Calculated properties

* Ge2 Mo1 O6 (Pbcn, orthorhombic): r²SCAN (remark: the magnetic order is undecided) magnetic moment 0.0 μB per atom
* BaSe3 (P-421m): HSE06 with spin-orbit coupling, on the junction's k-mesh computed E_g of the junction material (with SOC) 1.85 eV